DFT results

## SnMoSe4 (space group I4_1md, #109)
mBEEF results
remark: doubtful: it includes the strain energy of another functional's geometry
E_form: -0.13 eV atom⁻¹

## francisite (BiCu3O2(SeO3)2Cl)
BLYP results
E_form: -0.81 eV atom⁻¹

## MoFeAs (space group Pnma, #62)
r²SCAN results
E_form: -0.01 eV atom⁻¹

## Ag2In (space group C2/c, #15)
SOGGA11 results
E_form: -0.06 eV atom⁻¹

## C15H13FN2S (space group P-1, #2)
r2SCAN+rVV10 results
E_form: -0.08 eV atom⁻¹

## Ti3IrSe6 (space group R-3, #148)
r²SCAN results
E_form: -1.08 eV atom⁻¹

## HfTi2GaC (space group P4/mmm, #123)
r²SCAN results
E_form: -0.65 eV atom⁻¹

## Ag2MgCrF7 weberite
r2SCAN+U results
E_form: -2.61 eV atom⁻¹

## Sr5As2S2 (space group Cmcm)
r²SCAN results
E_form: -1.79 eV atom⁻¹

## Ti2MoAu (space group Fm-3m)
r2SCAN-L results
E_form: -0.24 eV atom⁻¹

## PdSnF6 (space group R-3m, #166)
HSE06 results
E_form: -1.67 eV atom⁻¹

## Co2Pt3 (space group I4/mmm, #139)
r²SCAN results
E_form: -0.14 eV atom⁻¹